DFT results

r2SCAN gives Rh2CrGa (I4/mmm) a zz component of the Ga electric-field-gradient tensor in its principal axis system of -0.66 ×10²¹ V/m², an electric field gradient asymmetry η at the gallium nucleus of 0.08, a magnitude of the Ga quadrupole coupling constant of 2.72 MHz and a highest Ga NQR frequency of 1.36 MHz.

r²SCAN+rVV10 gives C5H8N2S (Cmcm) a zz component of the N electric-field-gradient tensor in its principal axis system of -6.25 ×10²¹ V/m², an electric field gradient asymmetry η at the nitrogen nucleus of 0.04, a magnitude of the N quadrupole coupling constant of 3.09 MHz, a highest N NQR frequency of 2.34 MHz, a zz component of the S electric-field-gradient tensor in its principal axis system of 21.8 ×10²¹ V/m² and an electric field gradient asymmetry η at the sulfur nucleus of 0.43.

r2SCAN predicts that Zn2CuRh (#139) has a zz component of the Zn electric-field-gradient tensor in its principal axis system of -1.84 ×10²¹ V/m², an electric field gradient asymmetry η at the zinc nucleus of 0.00, a magnitude of the Zn quadrupole coupling constant of 5.44 MHz and a highest Zn NQR frequency of 1.63 MHz.

r2SCAN predicts that AlAgTi (#63) has a zz component of the Ti electric-field-gradient tensor in its principal axis system of -1.71 ×10²¹ V/m², an electric field gradient asymmetry η at the titanium nucleus of 0.88, a magnitude of the Ti quadrupole coupling constant of 10.2 MHz, a highest Ti NQR frequency of 2.01 MHz, a zz component of the Ag electric-field-gradient tensor in its principal axis system of -1.93 ×10²¹ V/m² and an electric field gradient asymmetry η at the silver nucleus of 0.77.

r²SCAN+U predicts that Ni4Ag3YO12 (#204) has a zz component of the Ag electric-field-gradient tensor in its principal axis system of 6.82 ×10²¹ V/m², an electric field gradient asymmetry η at the silver nucleus of 0.73, a zz component of the Y electric-field-gradient tensor in its principal axis system of 0.00 ×10²¹ V/m², a zz component of the Ni electric-field-gradient tensor in its principal axis system of -1.20 ×10²¹ V/m², an electric field gradient asymmetry η at the nickel nucleus of 0.00 and a magnitude of the Ni quadrupole coupling constant of 4.69 MHz.

r²SCAN+rVV10 gives Rb2ZrIBr5 (I4mm) a zz component of the Rb electric-field-gradient tensor in its principal axis system of -0.97 ×10²¹ V/m², an electric field gradient asymmetry η at the rubidium nucleus of 0.06, a magnitude of the Rb quadrupole coupling constant of 3.12 MHz, a highest Rb NQR frequency of 1.56 MHz, a zz component of the Zr electric-field-gradient tensor in its principal axis system of 2.50 ×10²¹ V/m² and an electric field gradient asymmetry η at the zirconium nucleus of 0.00.

r²SCAN+rVV10 gives InCuAt4 (#82) a zz component of the Cu electric-field-gradient tensor in its principal axis system of -0.45 ×10²¹ V/m², an electric field gradient asymmetry η at the copper nucleus of 0.00, a magnitude of the Cu quadrupole coupling constant of 2.42 MHz, a highest Cu NQR frequency of 1.21 MHz, a zz component of the In electric-field-gradient tensor in its principal axis system of 0.47 ×10²¹ V/m² and an electric field gradient asymmetry η at the indium nucleus of 0.00.

r²SCAN+rVV10 gives YInTe2 (C2/m) a zz component of the Y electric-field-gradient tensor in its principal axis system of -0.52 ×10²¹ V/m², an electric field gradient asymmetry η at the yttrium nucleus of 0.65, a zz component of the In electric-field-gradient tensor in its principal axis system of 6.09 ×10²¹ V/m², an electric field gradient asymmetry η at the indium nucleus of 0.80, a magnitude of the In quadrupole coupling constant of 114 MHz and a highest In NQR frequency of 17.9 MHz.

r²SCAN+U predicts that Ce3NaK4O8 (#166) has a zz component of the Na electric-field-gradient tensor in its principal axis system of 0.94 ×10²¹ V/m², an electric field gradient asymmetry η at the sodium nucleus of 0.00, a magnitude of the Na quadrupole coupling constant of 2.37 MHz and a highest Na NQR frequency of 1.19 MHz.

r2SCAN predicts that Pd2RhMg4 (#65) has a zz component of the Rh electric-field-gradient tensor in its principal axis system of 4.43 ×10²¹ V/m², an electric field gradient asymmetry η at the rhodium nucleus of 0.49, a zz component of the Pd electric-field-gradient tensor in its principal axis system of 2.65 ×10²¹ V/m², an electric field gradient asymmetry η at the palladium nucleus of 0.28, a magnitude of the Pd quadrupole coupling constant of 42.3 MHz and a highest Pd NQR frequency of 12.5 MHz.

r2SCAN predicts that K3AgS4C4N4 (#14) has a zz component of the Ag electric-field-gradient tensor in its principal axis system of 1.72 ×10²¹ V/m² and an electric field gradient asymmetry η at the silver nucleus of 0.95.

r2SCAN gives Mn3CrTe4 (P-3m1) a zz component of the Cr electric-field-gradient tensor in its principal axis system of -0.63 ×10²¹ V/m², an electric field gradient asymmetry η at the chromium nucleus of 0.00, a magnitude of the Cr quadrupole coupling constant of 2.30 MHz and a highest Cr NQR frequency of 1.15 MHz.

r2SCAN gives Pd2Ni2La3Si4 (#71) a zz component of the Ni electric-field-gradient tensor in its principal axis system of 4.76 ×10²¹ V/m², an electric field gradient asymmetry η at the nickel nucleus of 0.72, a magnitude of the Ni quadrupole coupling constant of 18.7 MHz, a highest Ni NQR frequency of 10.1 MHz, a zz component of the Pd electric-field-gradient tensor in its principal axis system of 2.60 ×10²¹ V/m² and an electric field gradient asymmetry η at the palladium nucleus of 0.44.

r²SCAN+rVV10 gives Ba12P6N (#148) a zz component of the P electric-field-gradient tensor in its principal axis system of -1.25 ×10²¹ V/m², an electric field gradient asymmetry η at the phosphorus nucleus of 0.67, a zz component of the N electric-field-gradient tensor in its principal axis system of 1.27 ×10²¹ V/m², an electric field gradient asymmetry η at the nitrogen nucleus of 0.00, a magnitude of the N quadrupole coupling constant of 0.627 MHz and a highest N NQR frequency of 0.470 MHz.

r2SCAN gives Mg8Pt2Cu (Immm) a zz component of the Cu electric-field-gradient tensor in its principal axis system of -1.81 ×10²¹ V/m², an electric field gradient asymmetry η at the copper nucleus of 0.90, a magnitude of the Cu quadrupole coupling constant of 9.63 MHz and a highest Cu NQR frequency of 5.43 MHz.

r2SCAN gives AlAu2Ti3 (#123) a zz component of the Al electric-field-gradient tensor in its principal axis system of -2.39 ×10²¹ V/m², an electric field gradient asymmetry η at the aluminum nucleus of 0.00, a magnitude of the Al quadrupole coupling constant of 8.47 MHz and a highest Al NQR frequency of 2.54 MHz.

r2SCAN gives defect chalcopyrite cadmium aluminum sulfide a zz component of the Cd electric-field-gradient tensor in its principal axis system of 4.83 ×10²¹ V/m², an electric field gradient asymmetry η at the cadmium nucleus of 0.00, a zz component of the S electric-field-gradient tensor in its principal axis system of -6.98 ×10²¹ V/m², an electric field gradient asymmetry η at the sulfur nucleus of 0.28, a magnitude of the S quadrupole coupling constant of 11.7 MHz and a highest S NQR frequency of 5.93 MHz.

r²SCAN+rVV10 gives C13H11BrO2S (P-1) a zz component of the S electric-field-gradient tensor in its principal axis system of -18.7 ×10²¹ V/m², an electric field gradient asymmetry η at the sulfur nucleus of 0.20, a magnitude of the S quadrupole coupling constant of 31.3 MHz, a highest S NQR frequency of 15.8 MHz, a zz component of the Br electric-field-gradient tensor in its principal axis system of 73.5 ×10²¹ V/m² and an electric field gradient asymmetry η at the bromine nucleus of 0.10.

r2SCAN predicts that Pd2Pt2P (Ccc2) has a zz component of the P electric-field-gradient tensor in its principal axis system of -1.30 ×10²¹ V/m² and an electric field gradient asymmetry η at the phosphorus nucleus of 0.71.

r2SCAN gives Ru2WV5 (#139) a zz component of the W electric-field-gradient tensor in its principal axis system of 14.9 ×10²¹ V/m², an electric field gradient asymmetry η at the tungsten nucleus of 0.00, a zz component of the Ru electric-field-gradient tensor in its principal axis system of -4.03 ×10²¹ V/m², an electric field gradient asymmetry η at the ruthenium nucleus of 0.00, a magnitude of the Ru quadrupole coupling constant of 44.8 MHz and a highest Ru NQR frequency of 13.5 MHz.

r²SCAN+rVV10 gives Bi4ThAc2La (#10) a zz component of the La electric-field-gradient tensor in its principal axis system of 0.50 ×10²¹ V/m², an electric field gradient asymmetry η at the lanthanum nucleus of 0.07, a magnitude of the La quadrupole coupling constant of 2.49 MHz, a highest La NQR frequency of 0.533 MHz, a zz component of the Th electric-field-gradient tensor in its principal axis system of -1.90 ×10²¹ V/m² and an electric field gradient asymmetry η at the thorium nucleus of 0.20.

r2SCAN predicts that Ni3Ca2Ge2 (#12) has a zz component of the Ca electric-field-gradient tensor in its principal axis system of 2.88 ×10²¹ V/m², an electric field gradient asymmetry η at the calcium nucleus of 0.99, a magnitude of the Ca quadrupole coupling constant of 2.84 MHz, a highest Ca NQR frequency of 0.544 MHz, a zz component of the Ge electric-field-gradient tensor in its principal axis system of -3.54 ×10²¹ V/m² and an electric field gradient asymmetry η at the germanium nucleus of 0.62.

r2SCAN predicts that CuPt2Sr2 (#71) has a zz component of the Sr electric-field-gradient tensor in its principal axis system of 5.76 ×10²¹ V/m², an electric field gradient asymmetry η at the strontium nucleus of 0.98, a magnitude of the Sr quadrupole coupling constant of 42.5 MHz, a highest Sr NQR frequency of 6.49 MHz, a zz component of the Cu electric-field-gradient tensor in its principal axis system of 5.81 ×10²¹ V/m² and an electric field gradient asymmetry η at the copper nucleus of 0.74.

r²SCAN+rVV10 gives NaPbI3 (R3c) a zz component of the Na electric-field-gradient tensor in its principal axis system of 0.037 ×10²¹ V/m², an electric field gradient asymmetry η at the sodium nucleus of 0.00, a magnitude of the Na quadrupole coupling constant of 0.093 MHz, a highest Na NQR frequency of 0.046 MHz, a zz component of the Pb electric-field-gradient tensor in its principal axis system of 0.89 ×10²¹ V/m² and an electric field gradient asymmetry η at the lead nucleus of 0.00.